Computed values

Ti2Pd2GaBi (space group I-42d, tetragonal), T = 600 K by DFT (r2SCAN) -> cubic anharmonic force as a percentage of the harmonic force at classical thermal displacements 23, percent of heat-carrying phonon scattering due to four-phonon processes 8, 100 × κC/(κP + κC) 4
Pd2In3 (space group P-3m1), at 300 K by DFT (r2SCAN) -> cubic anharmonic force as a percentage of the harmonic force at classical thermal displacements 22, percent of heat-carrying phonon scattering due to four-phonon processes 9, 100 × κC/(κP + κC) 6
CaCuGeO4·H2O (space group P21/c, monoclinic), T = 600 K by DFT (r2SCAN) -> cubic anharmonic force as a percentage of the harmonic force at classical thermal displacements 24, 100 × κC/(κP + κC) 27
CrO(SeO4) (space group P-1), at 600 K by DFT (r2SCAN) -> cubic anharmonic force as a percentage of the harmonic force at classical thermal displacements 23, percent of heat-carrying phonon scattering due to four-phonon processes 35, 100 × κC/(κP + κC) 27
Ba2Cu2ThSe5 (space group C2/m, monoclinic), T = 300 K by r²SCAN+rVV10 -> cubic anharmonic force as a percentage of the harmonic force at classical thermal displacements 22, percent of heat-carrying phonon scattering due to four-phonon processes 9, 100 × κC/(κP + κC) 6
LaNbO4 (space group I41/a, tetragonal), T = 300 K by DFT (r2SCAN) -> cubic anharmonic force as a percentage of the harmonic force at classical thermal displacements 15, percent of heat-carrying phonon scattering due to four-phonon processes 4, 100 × κC/(κP + κC) 14
Y3ScO6 (space group R-3, rhombohedral), T = 300 K by DFT (r2SCAN) -> cubic anharmonic force as a percentage of the harmonic force at classical thermal displacements 14, percent of heat-carrying phonon scattering due to four-phonon processes 2, 100 × κC/(κP + κC) 4
CuMg2InS4 (space group I-42m, tetragonal), T = 300 K by DFT (r2SCAN) -> cubic anharmonic force as a percentage of the harmonic force at classical thermal displacements 21, percent of heat-carrying phonon scattering due to four-phonon processes 16, 100 × κC/(κP + κC) 2
Sr3AgSbO6 (space group R-3c, rhombohedral), T = 300 K by DFT (r2SCAN) -> cubic anharmonic force as a percentage of the harmonic force at classical thermal displacements 16, percent of heat-carrying phonon scattering due to four-phonon processes 13, 100 × κC/(κP + κC) 18
AgCuGa2Se4 (space group I-4, tetragonal), T = 300 K by DFT (r2SCAN) -> cubic anharmonic force as a percentage of the harmonic force at classical thermal displacements 22, percent of heat-carrying phonon scattering due to four-phonon processes 21, 100 × κC/(κP + κC) 5
NdMnO3 (space group Pnma), at 300 K by r²SCAN+U -> cubic anharmonic force as a percentage of the harmonic force at classical thermal displacements 15, percent of heat-carrying phonon scattering due to four-phonon processes 4, 100 × κC/(κP + κC) 7
NiAu2F8 (space group P21/c, monoclinic), T = 600 K by r²SCAN+U -> cubic anharmonic force as a percentage of the harmonic force at classical thermal displacements 24, percent of heat-carrying phonon scattering due to four-phonon processes 26, 100 × κC/(κP + κC) 37